Compound; Symmetry; System; Method; Change of the net moment by a vacancy [μB]
Ca3PtBi2; Pnma; neutral calcium monovacancy; r²SCAN; 0.00
Mn4OF6; P42/nmc; neutral manganese monovacancy; r2SCAN+U; 3